Q: What does r²SCAN give for Be2SnSiP4 [I-4]?
A: The hole effective mass in the Fröhlich model is 0.38 m0 and the Fröhlich effective mass for electrons is 0.36 m0.

Q: What does r²SCAN give for BaGeO3 (barium germanate) [P212121]?
A: The hole effective mass in the Fröhlich model is 6.0 m0 and the Fröhlich effective mass for electrons is 0.43 m0.